Simulation summary

With DFT (r2SCAN), we obtain for BeSi2C3 in P63/mmc a density of 3.04 g/cm³, an energy above competing phases of 325 meV/atom and a cohesive energy of 5.94 eV/atom. Calculations on Ti3C in P42/mnm with DFT (r2SCAN) yield a density of 4.45 g/cm³, a cohesive energy of 5.89 eV/atom and a states at Fermi level of 0.731 per eV per atom. Calculations on amorphous Al84Zr16 oxide with r2SCAN+rVV10 (remark: a learned potential made the glass) yield a density of 3.67 g/cm³. With DFT (r2SCAN), we obtain for YGaO2 in P31m a density of 5.38 g/cm³, an energy above competing phases of 122 meV/atom, a cohesive energy of 5.91 eV/atom and a states at Fermi level of 0.08 per eV per atom.